MgFePd6 (P4/mmm), +2% biaxial strain in the (001) plane by DFT-PBEsol => density of states within about 0.2 eV of the Fermi level 0.886 states/eV per atom, spin polarisation near the Fermi level -8.96 %, largest spin moment on one atom 3.196 μB, magnetocrystalline anisotropy (positive for an easy axis) -0.021 meV/atom, magnetocrystalline anisotropy per volume (positive for an easy axis) -0.228 MJ/m³, orbital moment of the most magnetic element 0.058 μB